Calculated properties

Compound  Space group  Functional  E above hull [meV per atom]  Cohesive energy (E_coh) [eV/atom]  Density of states at the Fermi energy [per eV per atom]  Band value of the electronic specific heat coefficient [mJ/(mol K²)]  Crystallographic density D_x [g cm⁻³]  DFT+SOC formation energy [eV/atom]
Ba2Au2Al6Si3  I4mm  r2SCAN meta-GGA  33  4.01  0.33  10.1  5.63  -0.453
La2NiCuBi4  P-4m2  r²SCAN+rVV10  24  4.10  0.46  8.72  9.83  -0.625